We ran HSE06 on HgBiLiF6 (space group P-31c) and found that its theoretical band gap is 4.29 eV.
When KNdS2O8 (space group P2_1/c) is calculated with r2SCAN, the elastic constant (C44) is 30.9 GPa, the elastic constant (C55) is 27.0 GPa, the elastic constant (C66) is 22.6 GPa, the elastic constant (C15) is 0.8 GPa, the elastic constant (C25) is -1.2 GPa and the elastic constant (C35) is 8.4 GPa.
When C10H24ClGaN2O2 (space group P-1) is calculated with r2SCAN+rVV10, the electron density of states mass is 1.8 m_e, the effective density of conduction states at 300 K is 6.1e+19 per cm³, the distance to the next conduction band is 0.07 eV, the hole mass is 6.3 m_e, the hole density of states mass is 8.6 m_e and the effective density of valence states at 300 K is 6.3e+20 per cm³.
We ran r2SCAN on Ir2TiSc (space group P4/mmm) and found that its resistivity times mean free path along worst axis is 16.4 ×10⁻¹⁶ Ω m².
When La3NiInS7 (space group P63) (at 600 K) is calculated with r2SCAN, the cubic forces at classical thermal displacements percent of harmonic is 27, the four phonon percent of heat carrying phonons scattering is 10 and the tunnelling percent of conductivity is 34.
We ran HSE06 with spin–orbit coupling on CB electrons in Ga7S10 (space group R32) and found that its Seebeck coefficient at 300 K (doping 1e+18 per cm³) is -590 μV/K, its Seebeck coefficient at 300 K (doping 1e+19 per cm³) is -392 μV/K, its Seebeck coefficient at 300 K (doping 1e+20 per cm³) is -204 μV/K and its Seebeck coefficient at 300 K (doping 1e+21 per cm³) is -45 μV/K.
We ran rev-vdW-DF2 on Ga6InN4As3 (space group R3m) ((0001)-plane biaxial strain: +1%) and found that its theoretical band gap is 0.00 eV.
We ran r2SCAN on Mg2Pd3Ag3 (space group Pmmm) and found that its elastic constant (C11) is 160 GPa, its elastic constant (C12) is 82.9 GPa, its elastic constant (C13) is 105 GPa, its elastic constant (C22) is 160 GPa, its elastic constant (C23) is 98.5 GPa and its elastic constant (C33) is 149 GPa.
We ran r2SCAN with HSE06 band edges on a substitutional Cl impurity at the O site (Cl_O) in lanthanum selenite (space group Pnma) (crystallographic site 4c, frac. coords. [0.16, 0.25, 0.07]) and found that its transition level above valence band (+1/0) is 1.78 eV, its transition level below conduction band (+1/0) is 3.27 eV, its transition level above valence band (0/-1) is 2.61 eV and its transition level below conduction band (0/-1) is 2.44 eV.
When a substitutional Fe impurity at the Ru site (Fe_Ru) in RuNaF6 (space group R-3) (site fraction 1/4) is calculated with HLE16, the net spin moment of the cell is 12.01 μB and the largest spin moment on one atom is 2.801 μB.
We ran r2SCAN+rVV10 with HSE06 band edges on C2/m SrBi2O4(100) on I4/mmm Ba2SnO4(001) and found that its valence offset (film less substrate) is -0.591 eV and its conduction offset (film less substrate) is -1.48 eV.
When KMnCr2O8 (space group P-1) is calculated with r2SCAN+U shifted to the HSE06 gap, the theoretical onset above band gap is 0.07 eV, the onset of direct absorption at 10 per μm is 2.70 eV, the direct absorption at 589 nm is 0.00 per μm and the efficiency of an ideal solar cell 0.5 μm thick by direct absorption is 5.3 %.
When MnNi2F6 (space group P-31m) is calculated with r2SCAN+U, the theoretical band gap is 3.83 eV.
When Zr6ScHfSb4P4 (space group Cm) is calculated with HISS, the theoretical band gap is 0.00 eV.
When Cu on Mg's site in Sr3Mg2Cu2As4 (space group P-3m1) is calculated with DD-RSH-CAM, the transition level above valence band (0/-1) is 0.02 eV and the transition level below conduction band (0/-1) is 1.12 eV.
We ran r2SCAN on a neutral missing Sn atom (v_Sn) (site 3 of 3) in Sn4AgPt3Sr2 (space group P-4m2) (supercell of 30 atoms) and found that its mean outward shift of the defect site's first shell of neighbours is -0.259 Å and its largest shift of a host atom is 0.933 Å.